With r2SCAN+D4, we obtain for CsBrF [I4/mmm] a calculated band gap of 2.88 eV.
With r2SCAN meta-GGA, we obtain for CaAgP [Pnma] a rms displacement at 298 K (P, a) of 0.088 Å, a rms displacement at 298 K (P, b) of 0.082 Å and a rms displacement at 298 K (P, c) of 0.086 Å.